Mn3Ge (space group Pm-3n) / r²SCAN / magnetic moment: 0.00 μB per atom; vs experiment: Mn3Ge (D0_22, I4/mmm): saturation moment per atom 0.23 μB (298 K, composition Mn3.4Ge)
lawsonite (CaAl2Si2O7(OH)2·H2O) (space group Pnma) / r2SCAN shifted to the HSE06 gap / refractive index at long wavelengths: 1.64 / electronic permittivity: 2.70 / refractive index at 589 nm: 1.65 / birefringence at long wavelengths: 0.025 / birefringence at 589 nm: 0.026 / Abbe number: 83; vs experiment: CaAl2Si2O7(OH)2(H2O) (lawsonite, Cmcm): size of the birefringence 0.019 (at 589 nm)
orthorhombic La3Pd4Sb4 (space group Immm) / r²SCAN / nearest neighbours (Pd–Sb): 2.56 Å / nearest neighbours (La–Pd): 3.30 Å
titanium(IV) oxide(B) / r²SCAN / mean phonon frequency (Ti): 322 cm-1 / mean phonon frequency (O): 431 cm-1
trigonal ordered MgS0.5Te0.5 (space group P3m1), under uniaxial strain of -3% in the [0001] direction / r²SCAN / volume: 27.5 Å³ per atom
wurtzite zinc telluride, -1.6% (10-10) biaxial strain / DFT-LDA / electron effective mass: 0.08 electron masses; vs experiment: unstrained ZnTe (phase not stated): electron mass 0.122 m_e (3.5 K, cyclotron resonance)
tetragonal Ta2AuSi (space group P4/mmm) / GGA-PBEsol / lowest optical phonon at the zone centre (negative if imaginary): 92.81 cm⁻¹
monoclinic ordered GeSe0.5S0.5 (space group P2_1/m) / r2SCAN+rVV10 / percent change of axes for 1 percent of volume (a): 0.56 / percent change of axes for 1 percent of volume (b): 0.00 / percent change of axes for 1 percent of volume (c): 0.44
orthorhombic MgCdInBi (space group Pmmm), [001] axis strained by -2.4%, remaining dimensions unchanged / GGA-PBEsol / lowest optical phonon at the zone centre (negative if imaginary): 16.63 cm⁻¹
orthorhombic Sc2MgZr4 (space group Cmmm) / r²SCAN / calculated band gap: 0.00 eV
rhombohedral Ba3Rh7Zn2 (space group R-3m) / r²SCAN / mean Bader charge (Ba): 1.14 e / mean Bader charge (Rh): -0.56 e / mean Bader charge (Zn): 0.26 e
trigonal GaSiTe3 (space group P-31m) / r²SCAN / electronic permittivity by r2SCAN: 13.26